Computed values

La$_{2}$Pd$_{6}$Si [#164] | r²SCAN | Bader partial charge averaged over La sites: 1.58 e | Bader partial charge averaged over Pd sites: -0.63 e | Bader partial charge averaged over Si sites: 0.63 e
S$_{5}$SnSr$_{2}$ [#18] | r²SCAN | Bader partial charge averaged over Sr sites: 1.55 e | Bader partial charge averaged over Sn sites: 1.62 e | Bader partial charge averaged over S sites: -0.95 e
PtCu4Si [C2/m] | r²SCAN | Bader partial charge averaged over Pt sites: -0.92 e | Bader partial charge averaged over Cu sites: 0.12 e | Bader partial charge averaged over Si sites: 0.44 e
V2SiO4 [Pnma] | r2SCAN+U | Bader partial charge averaged over V sites: 1.53 e | Bader partial charge averaged over Si sites: 3.29 e | Bader partial charge averaged over O sites: -1.59 e
Cl$_{6}$CsK$_{2}$Rh [#59] | r2SCAN+rVV10 | Bader partial charge averaged over Cs sites: 0.89 e | Bader partial charge averaged over K sites: 0.88 e | Bader partial charge averaged over Rh sites: 1.03 e | Bader partial charge averaged over Cl sites: -0.61 e
Ac$_{2}$O$_{2}$S [#164] | r²SCAN | Bader partial charge averaged over Ac sites: 2.18 e | Bader partial charge averaged over O sites: -1.46 e | Bader partial charge averaged over S sites: -1.44 e
Ca$_{4}$MgSr$_{15}$ [#123] | r²SCAN | Bader partial charge averaged over Sr sites: 0.49 e | Bader partial charge averaged over Ca sites: -1.35 e | Bader partial charge averaged over Mg sites: -2.01 e
HfInY [#129] | r²SCAN | Bader partial charge averaged over Y sites: 1.57 e | Bader partial charge averaged over Hf sites: 0.37 e | Bader partial charge averaged over In sites: -1.94 e